According to vdW-DF2, Ru3Co (space group Pmm2) has a cell volume V of 56.72 Å³ and a number of formula units Z of 1.
At the PBE+D3(BJ) level, SnPtS2Se2 (space group P-3m1) shows a unit cell volume (6 atoms) of 127.9 Å³.
According to r²SCAN+D3(BJ), SiGeBi2Se6 (space group P31m) has a unit-cell volume of 277.3 Å³, a number of formula units Z of 1 and a volume per atom of 27.73 Å³.
At the SevenNet-0 (machine-learned potential) level, LaCoSi (space group P4/nmm) shows a cell volume V of 120.5 Å³ and a number of atoms in the cell of 6.
According to r2SCAN, silicon(IV) iodide (space group I-42m) has a unit cell volume of 482.6 Å³, a number of atoms in the cell of 10 and a volume per atom of 48.26 Å³.
According to r²SCAN+rVV10, Zr15Ag2Hg2Sb (space group R-3m) has a cell volume V (hexagonal axes, 60 atoms) of 1278 Å³ and a volume per atom of 21.30 Å³.
At the PBEsol level, ScPbIO6 (space group P312) shows a conventional cell volume (Z = 1) of 131.0 Å³.
At the PET-OMat-S (machine-learned potential) level, WCr2Si6 (space group C222) shows a unit cell volume (Z = 2) of 225.9 Å³.
According to PBE, silver(I) tellurite (space group P-3) has a volume of the conventional unit cell of 198.0 Å³ and a number of atoms in the cell of 12.
According to PBE+D3(BJ), ordered MgS0.5Se0.5 (space group P-4m2) has a unit cell volume of 95.88 Å³, a number of atoms in the cell of 4 and a volume per atom of 23.97 Å³.
According to PBEsol, scandium sesquiselenide (space group Fddd) has a unit-cell volume (80 atoms) of 1857 Å³.
At the r2SCAN level, La3Sc (space group Imm2) shows a unit cell volume (8 atoms) of 275.0 Å³.
At the r²SCAN+rVV10 level, Tb7FeI12 (space group R-3) shows a volume of the conventional unit cell (hexagonal axes) of 2185 Å³, a number of formula units Z of 3 and a volume per atom of 36.41 Å³.
At the r2SCAN level, LiBC3 (space group Cmmm) shows a volume of the unit cell (20 atoms) of 172.6 Å³.
At the r2SCAN level, Ba2YbReO6 (space group Fm-3m) shows a unit cell volume (40 atoms) of 581.2 Å³.
At the r2SCAN level, potassium bismuth double tungstate (space group C2/c) shows a unit cell volume (48 atoms) of 661.9 Å³.